First-principles data

Cd2ZnBeS4 (I-4), bands: hse06, direction: fastest, kelvin: 300, field: 100, length: 50 by ensemble Monte Carlo (on r2SCAN's valleys corrected by HSE06) → mean electron velocity over the first 50 nm of travel (E = 100 kV/cm) 1.87 10⁷ cm/s, longitudinal electron mobility (∥ E, Monte Carlo) 370 cm² V⁻¹ s⁻¹
MgInAlS4 (magnesium indium aluminum sulfide) (Imma), bands: hse06, direction: fastest, kelvin: 300, field: 100, length: 50 by ensemble Monte Carlo (on r2SCAN's valleys corrected by HSE06) → mean electron velocity over the first 50 nm of travel (E = 100 kV/cm) 2.29 10⁷ cm/s, longitudinal electron mobility (∥ E, Monte Carlo) 540 cm² V⁻¹ s⁻¹